Calculated properties

At the r²SCAN level, IrO6Sc2 (space group P42/mnm) (at 600 K) shows a frequency below which heat is carried in 100 nm grains (50%) of 86 cm-1 and a frequency below which heat is carried in 100 nm grains (90%) of 238 cm-1.